| compound | symmetry | case | theory | remark | result |
|---|---|---|---|---|---|
| TiCu5Zn4 | P4/mmm | - | r2SCAN meta-GGA | - | field gradient Vzz (Ti) 1.88 ×10²¹ V/m²; field gradient's asymmetry (Ti) 0.00; quadrupole coupling size (Ti) 11.2 MHz; highest NQR line (Ti) 2.40 MHz |
| NaHF2 | #58 | neutral V_H, 32-atom supercell | r2SCAN meta-GGA | - | net spin moment of the cell 1 μB; largest spin moment on one atom 0.459 μB |
| silver magnesium platinum oxide (AgMgPt2O6) | #65 | - | HSE06 hybrid DFT | - | sizes of the largest moments within atomic spheres (Ag) 0.45 μB; sizes of the largest moments within atomic spheres (O) 0.12 μB |
| ordered In0.125Ga0.875N | #8 | V_N, on the 2a site, fractional coordinates 0.69, 0, 0.0 | HSE06 hybrid DFT | further charges may be stable | transition level above valence band (+3/+1) 0.70 eV; transition level below conduction band (+3/+1) 1.99 eV; transition level above valence band (+1/0) 2.67 eV; transition level below conduction band (+1/0) 0.02 eV |
| barium zirconium sulfide (BaZrS3) | #221 | - | r²SCAN+rVV10 and r²SCAN | - | electron Frohlich coupling 1.25; electron polaron binding 45 meV; electron polaron mass 0.38 m_e; hole Frohlich coupling 2.00; hole polaron binding 74 meV; hole polaron mass 1.4 m_e |
| LiNbO3-type MgTiO3 | - | Al_Ti, under the most favorable growth conditions for the defect | r²SCAN with HSE06 band edges | further charges may be stable | formation energy with Fermi level in mid gap 0.67 eV |
| lutetium scandium tantalum oxide (Lu5ScTaO12) | #1 | - | r2SCAN meta-GGA | - | volume 12.5 Å³ per atom |
| yttrium iridium copper phosphide (Y2Ir4CuP3) | #115 | - | r2SCAN meta-GGA | - | plasma frequency 3.30 eV; rms Fermi velocity 4.75 ×10⁵ m/s; resistivity times mean free path 22.6 ×10⁻¹⁶ Ω m²; lowest plasma frequency 2.27 eV; highest plasma frequency 3.71 eV; resistivity times mean free path along best axis 17.9 ×10⁻¹⁶ Ω m² |